Computed values

Compound; Space group; System; Theory; Theoretical band gap [eV]
Sr3Fe3Nb0.8Sb0.2Si2O14; P321; random solid solution; HSE06; 4.09
rhombohedral potassium hexafluoroplatinate(V); R-3m; -; HSE06; 1.33
tetragonal Th11Os14Ta4B2O20; P4/mmm; -; r2SCAN; 0.00
6H-perovskite Ba3MgSb2O9; -; -; HSE06; 4.82